{"formula": "Ge₄ScY", "sg": "P2/c, no. 13", "xc": "DFT-PBEsol", "density of states within about 0.4 eV of the Fermi level [states/eV per atom]": 0.392}